Calculated properties

r²SCAN+rVV10 predicts that SrNiSi2 in R3m has a conventional cell volume (hexagonal axes) of 229.3 Å³, a number of formula units Z of 3 and a volume per atom of 19.11 Å³.
SevenNet-0 (machine-learned potential) gives intermetallic MnFePtNi<sub>9</sub> in P4mm a unit-cell volume (Z = 1) of 136.9 Å³.
HSEsol predicts that Ag<sub>3</sub>Al<sub>8</sub>Cu<sub>4</sub>KTe<sub>16</sub> in I-4 has a cell volume (Z = 2) of 1864 Å³.
DFT-PBE predicts that CSi in P6<sub>3</sub>/mmc has a conventional cell volume of 33.92 Å³ and a number of formula units Z of 2.
DFT-r2SCAN predicts that RbIrF4 in C2/c has a cell volume (Z = 4) of 365.5 Å³.
DFT-r2SCAN predicts that titanium molybdenum silicide (TiMoSi<sub>4</sub>) in C2/m has a unit cell volume (24 atoms) of 339.7 Å³ and a volume per atom of 14.15 Å³.
MACE-MPA-0 (machine-learned potential) gives Mg5S4Se in R3m a cell volume V (hexagonal axes) of 720.7 Å³ and a number of atoms in the cell of 30.
MACE-MPA-0 (machine-learned potential) gives intermetallic Hf<sub>4</sub>WRu in P4/mmm a cell volume of 116.1 Å³, a number of atoms in the cell of 6 and a volume per atom of 19.36 Å³.